Computed values

HSE06 + SOC gives holes in Sr2WO5 (C2/c) a S (600 K, doping 1e+18 cm⁻³) of 697 μV/K, a S (600 K, doping 1e+19 cm⁻³) of 499 μV/K, a S (600 K, doping 1e+20 cm⁻³) of 303 μV/K and a S (600 K, doping 1e+21 cm⁻³) of 126 μV/K.
r²SCAN + SOC gives p-type transport in SrCdBi2 (I4/mmm) (remark: The undoped crystal's own electrons and holes change the coefficient by 10 μV/K or more up to 10²⁰ per cm³ at 300 K, up to 10²¹ at 600 K and up to 10²¹ at 900 K, and the second set's often at heavier doping and lower temperature too. Those values, of which some even have their sign reversed, hang on the overlap, and on giving electrons and holes the same relaxation time. r2SCAN can close a real gap. HSE06 gives these bands no gap) a S (600 K, doping 1e+18 cm⁻³) of -85 μV/K, a S (600 K, doping 1e+19 cm⁻³) of -85 μV/K, a S (600 K, doping 1e+20 cm⁻³) of -82 μV/K and a S (600 K, doping 1e+21 cm⁻³) of 19 μV/K.
HSE06 + SOC predicts that CB electrons in Na3LiP2O7 (C222_1) has a S (600 K, doping 1e+18 cm⁻³) of -498 μV/K, a S (600 K, doping 1e+19 cm⁻³) of -302 μV/K and a S (600 K, doping 1e+20 cm⁻³) of -127 μV/K.
HSE06 + SOC gives p-type transport in HgSO4 (Pmn2_1) a S (600 K, doping 1e+18 cm⁻³) of 770 μV/K, a S (600 K, doping 1e+19 cm⁻³) of 572 μV/K, a S (600 K, doping 1e+20 cm⁻³) of 374 μV/K and a S (600 K, doping 1e+21 cm⁻³) of 180 μV/K.
HSE06 + SOC predicts that CB electrons in BaIr2B2 (I4/mmm) has a S (600 K, doping 1e+18 cm⁻³) of 7 μV/K, a S (600 K, doping 1e+19 cm⁻³) of 7 μV/K, a S (600 K, doping 1e+20 cm⁻³) of 7 μV/K and a S (600 K, doping 1e+21 cm⁻³) of 9 μV/K.
HSE06 + SOC predicts that CB electrons in ordered ZnSn0.5Ge0.5As2 (I-4) has a S (600 K, doping 1e+18 cm⁻³) of -235 μV/K, a S (600 K, doping 1e+19 cm⁻³) of -115 μV/K and a S (600 K, doping 1e+20 cm⁻³) of -113 μV/K.
HSE06 + SOC gives p-type transport in PbReO4Cl (Pmn2_1) a S (600 K, doping 1e+18 cm⁻³) of 742 μV/K, a S (600 K, doping 1e+19 cm⁻³) of 544 μV/K, a S (600 K, doping 1e+20 cm⁻³) of 346 μV/K and a S (600 K, doping 1e+21 cm⁻³) of 155 μV/K.
r²SCAN + SOC gives p-type transport in ordered Cd0.5Zn0.5SiAs2 (I-4) a S (600 K, doping 1e+18 cm⁻³) of 587 μV/K, a S (600 K, doping 1e+19 cm⁻³) of 392 μV/K, a S (600 K, doping 1e+20 cm⁻³) of 218 μV/K and a S (600 K, doping 1e+21 cm⁻³) of 97 μV/K.
HSE06 + SOC gives electrons in GaAl3N4 (P-43m) a S (600 K, doping 1e+18 cm⁻³) of -566 μV/K, a S (600 K, doping 1e+19 cm⁻³) of -369 μV/K, a S (600 K, doping 1e+20 cm⁻³) of -181 μV/K and a S (600 K, doping 1e+21 cm⁻³) of -56 μV/K.
r²SCAN + SOC predicts that p-type transport in Ba5Ti2N6 (P-1) has a S (600 K, doping 1e+18 cm⁻³) of 758 μV/K, a S (600 K, doping 1e+19 cm⁻³) of 559 μV/K, a S (600 K, doping 1e+20 cm⁻³) of 361 μV/K and a S (600 K, doping 1e+21 cm⁻³) of 160 μV/K.
HSE06 + SOC predicts that CB electrons in Na2PdF4 (P2_1/c) (remark: The electrons are so heavy that they may hop rather than move in bands, which the calculation assumes) has a S (600 K, doping 1e+18 cm⁻³) of -866 μV/K, a S (600 K, doping 1e+19 cm⁻³) of -667 μV/K, a S (600 K, doping 1e+20 cm⁻³) of -468 μV/K and a S (600 K, doping 1e+21 cm⁻³) of -267 μV/K.
HSE06 + SOC gives CB electrons in CaNbVO6 (P-31c) (remark: The electrons are so heavy that they may hop rather than move in bands, which the calculation assumes) a S (600 K, doping 1e+18 cm⁻³) of -840 μV/K, a S (600 K, doping 1e+19 cm⁻³) of -642 μV/K, a S (600 K, doping 1e+20 cm⁻³) of -443 μV/K and a S (600 K, doping 1e+21 cm⁻³) of -244 μV/K.